Formula	Symmetry	Theory	Result
LaCoSn3	I4mm, no. 107	r²SCAN	average QTAIM atomic volume of La 24.0 Å³; average QTAIM atomic volume of Co 16.4 Å³; average QTAIM atomic volume of Sn 26.1 Å³
Ag3SAt	P21, no. 4	r2SCAN+rVV10	average QTAIM atomic volume of Ag 20.3 Å³; average QTAIM atomic volume of S 20.7 Å³; average QTAIM atomic volume of At 42.3 Å³
CaCrRuP2	I-4m2, no. 119	r²SCAN	average QTAIM atomic volume of Ca 12.7 Å³; average QTAIM atomic volume of Cr 11.2 Å³; average QTAIM atomic volume of Ru 17.9 Å³; average QTAIM atomic volume of P 19.1 Å³
MgPd2Au8	Immm	r²SCAN	average QTAIM atomic volume of Mg 5.5 Å³; average QTAIM atomic volume of Pd 15.4 Å³; average QTAIM atomic volume of Au 19.7 Å³
BaAlPaO5	C2/c, no. 15	r²SCAN	average QTAIM atomic volume of Ba 24.9 Å³; average QTAIM atomic volume of Al 3.8 Å³; average QTAIM atomic volume of Pa 15.7 Å³; average QTAIM atomic volume of O 17.1 Å³
CrB-type ScGa	-	r²SCAN	average QTAIM atomic volume of Sc 12.7 Å³; average QTAIM atomic volume of Ga 27.1 Å³
CaIrInSn	C2/m	r²SCAN	average QTAIM atomic volume of Ca 14.1 Å³; average QTAIM atomic volume of Ir 27.3 Å³; average QTAIM atomic volume of In 24.1 Å³; average QTAIM atomic volume of Sn 24.0 Å³
C10H10Br2Cl4CuN2	C2/c, no. 15	r2SCAN+rVV10	average QTAIM atomic volume of N 12.9 Å³; average QTAIM atomic volume of H 5.1 Å³; average QTAIM atomic volume of Cu 12.9 Å³; average QTAIM atomic volume of C 10.6 Å³; average QTAIM atomic volume of Br 35.5 Å³; average QTAIM atomic volume of Cl 32.6 Å³
Ag2AuSb	I4/mmm, no. 139	r²SCAN	average QTAIM atomic volume of Ag 17.4 Å³; average QTAIM atomic volume of Au 21.2 Å³; average QTAIM atomic volume of Sb 21.6 Å³
NbFe6P4	P-6m2, no. 187	r²SCAN	average QTAIM atomic volume of Nb 13.4 Å³; average QTAIM atomic volume of Fe 9.8 Å³; average QTAIM atomic volume of P 14.2 Å³
Co(H2SeO3)2Cl2·2H2O	P21/c, no. 14	r2SCAN+U+rVV10	average QTAIM atomic volume of Co 9.4 Å³; average QTAIM atomic volume of H 1.7 Å³; average QTAIM atomic volume of Se 14.8 Å³; average QTAIM atomic volume of Cl 29.3 Å³; average QTAIM atomic volume of O 15.0 Å³
TaSe2 (tantalum diselenide)	R-3m, no. 166	r2SCAN+rVV10	average QTAIM atomic volume of Ta 13.4 Å³; average QTAIM atomic volume of Se 26.7 Å³
MnFe3Sn2(PO4)6	R3, no. 146	r2SCAN+U	average QTAIM atomic volume of Mn 10.3 Å³; average QTAIM atomic volume of Fe 8.5 Å³; average QTAIM atomic volume of Sn 10.9 Å³; average QTAIM atomic volume of P 2.8 Å³; average QTAIM atomic volume of O 15.1 Å³
CsZnPuCl6	P312, no. 149	r2SCAN+U	average QTAIM atomic volume of Cs 39.7 Å³; average QTAIM atomic volume of Zn 10.5 Å³; average QTAIM atomic volume of Pu 20.7 Å³; average QTAIM atomic volume of Cl 33.5 Å³
RuPtAl2	P4/mmm	r²SCAN	average QTAIM atomic volume of Ru 21.4 Å³; average QTAIM atomic volume of Pt 23.5 Å³; average QTAIM atomic volume of Al 4.7 Å³
Tl3TiSb3S8	R-3m, no. 166	r2SCAN+rVV10	average QTAIM atomic volume of Tl 29.6 Å³; average QTAIM atomic volume of Ti 9.5 Å³; average QTAIM atomic volume of Sb 19.6 Å³; average QTAIM atomic volume of S 27.2 Å³